| Compound | Symmetry | Case | Theory | γ [mJ/(mol K²)] |
|---|---|---|---|---|
| Nb₂TaSiC₄ | P3m1 | P3m1 configuration, 20% heteroatomic pairs | PBEsol+DMFT | 10.216 |